Simulation summary

At the r2SCAN+D4 level, Au3Al2 (space group R-3m) shows a cell volume V (hexagonal axes) of 251.3 Å³ and a number of formula units Z of 3.
According to r²SCAN, hexagonal Be2Hf (space group P6/mmm, No. 191) has a conventional cell volume (Z = 1) of 39.17 Å³.
According to WC, body-centered tetragonal In has a unit-cell volume (2 atoms) of 52.47 Å³ and a volume per atom of 26.23 Å³.
At the r²SCAN level, tetragonal ScNbAs (space group P4/nmm, No. 129) shows a unit cell volume of 110.8 Å³ and a number of formula units Z of 2.
At the r²SCAN level, orthorhombic BaCaMgTe3 (space group Cmcm, No. 63) shows a unit cell volume (Z = 4) of 839.8 Å³.
According to r²SCAN, orthorhombic La5CoSi2 (space group Fmmm, No. 69) has a unit cell volume of 1772 Å³ and a number of atoms in the cell of 64.
At the PBEsol level, rhombohedral Ta2Mn3Si (space group R-3m, No. 166) shows a unit cell volume (hexagonal axes) of 233.1 Å³ and a number of atoms in the cell of 18.
According to r²SCAN, orthorhombic MgPbZr2S6 (space group Pmm2, No. 25) has a volume of the unit cell of 282.0 Å³, a number of formula units Z of 1 and a volume per atom of 28.20 Å³.
At the r2SCAN+rVV10 level, tetragonal AgZn2GaSe4 (space group I-42m, No. 121) shows a volume of the unit cell (Z = 2) of 375.4 Å³.
According to r²SCAN, monoclinic Mo2Sn3Te10 (space group C2/m, No. 12) has a conventional cell volume of 921.9 Å³, a number of atoms in the cell of 30 and a volume per atom of 30.73 Å³.
At the SevenNet-0 (machine-learned potential) level, Li5BiF8 (space group C2/m) shows a unit cell volume (Z = 2) of 336.0 Å³.
At the optB88-vdW level, HfZr3Cl8 (space group R3m) shows a unit cell volume (hexagonal axes, 36 atoms) of 768.5 Å³.
According to HSEsol, orthorhombic AgAu4I4Br (space group I2_12_12_1, No. 24) has a unit cell volume (40 atoms) of 1507 Å³ and a volume per atom of 37.67 Å³.
According to r²SCAN, L21 Ru2MnGe has a unit-cell volume of 213.0 Å³ and a number of formula units Z of 4.
According to HSE06, MgAlF5 (space group Cm) has a cell volume V of 166.3 Å³, a number of atoms in the cell of 14 and a volume per atom of 11.88 Å³.
According to r2SCAN+U, CuCoMnO4 (space group Imma) has a cell volume (28 atoms) of 272.4 Å³.